K1 Na1 Te1 (space group F-43m, No. 216) by WC (remark: doubtful: it includes the strain energy of another functional's geometry) → formation energy -0.92 eV/atom
Cu1 Na2 S6 U2 (space group C2/c, No. 15) by r2SCAN → energy above hull 41 meV/atom, cohesive energy 4.62 eV/atom, density 4.76 g/cm³, formation energy with spin-orbit coupling -1.472 eV/atom
Au4 Cu2 Pd5 (space group C2/m, No. 12) by r2SCAN → reflectance (450 nm) 54 %, reflectance (550 nm) 60 %, reflectance (633 nm) 64 %, reflectance (650 nm) 65 %
Ag2HgGeSeS3 (space group Pmn21) by r2SCAN → volume 23.9 Å³/atom
C1 Ge4 Sn3 (space group P3m1, No. 156), at p = 3 GPa by PBEsol (remark: without LO-TO splitting) → highest zone-center phonon frequency 581 cm-1
In2 La1 Pd1 Pt1 (space group P4/nmm, No. 129) by r2SCAN → interband ε2 (3 eV) 9.1, interband ε2 (5 eV) 5.9
HZO (HfZrO₄) (space group I4₁md, No. 109) by r2SCAN (remark: signs depend on the cell's orientation) → second-harmonic coefficient (d33) -0.05 pm/V, second-harmonic coefficient (d31) -0.03 pm/V
V12Zn3Si (space group Pmmm) by r2SCAN → states at the Fermi level 1.08 per eV per atom
Ti2Ni2InSb (space group I-42d), at 300 K by r2SCAN → frequency below which heat is carried (50%) 68 cm-1, frequency below which heat is carried (90%) 110 cm-1
Ge1 Se6 Ti1 (space group C2/m, No. 12) by r²SCAN+rVV10 → energy above hull 73 meV/atom, cohesive energy 3.68 eV/atom, density 5.25 g/cm³
Ni2InSnO6 (space group R3) by r²SCAN+U → net magnetic moment 0.30 μB/atom
olivine-type Mg₂GeS₄, for T = 300 K by r2SCAN → frequency below which heat is carried (50%) 58 cm-1, frequency below which heat is carried (90%) 131 cm-1
Ga4 S1 Se3 Te2 (space group R3m, No. 160) by rev-vdW-DF2 → density of states within about 0.2 eV of the Fermi level 0.295 states/eV per atom
C2F4 (space group P21/c), B on C's site by r²SCAN+rVV10, against HSE06's band edges → defect's classical barrier to capture 5.20 eV, peak energy of the acceptor's emission 3.73 eV
Ga2AlSbAs2 (space group Cm) by PBEsol → hole mass (harmonic mean over directions) 0.097 m_e, shear modulus (Hill average) 37.24 GPa, Young's modulus (Hill average) 93.39 GPa, Poisson's ratio (Hill average) 0.254, Vickers hardness (empirical estimate) 5.623 GPa
Ca3Rh8In (space group R3m) by r2SCAN → elastic constant (C11) 225 GPa, elastic constant (C12) 112 GPa, elastic constant (C13) 104 GPa, elastic constant (C33) 238 GPa, elastic constant (C44) 45.2 GPa, elastic constant (C14) -11.1 GPa